Calculations on the 121Sb Mössbauer spectrum of FeSb4O12 [P1] with r2SCAN meta-GGA yield a mean isomer shift δ with respect to InSb of 8.30 mm/s.

With r2SCAN meta-GGA, we obtain for antimony-121 Mössbauer spectra of tetragonal ZrTi2Pd4Sb4 [I-42m, tetragonal] a mean isomer shift δ with respect to InSb of 1.69 mm/s.